Calculated properties

compound & symmetry & functional & cell volume V [Å³] & number of formula units Z & volume per atom [Å³] \\
\hline
Cs$_2$NiIClBr$_2$ & Pm & r²SCAN+rVV10 & 279.6 & 1 & 39.95 \\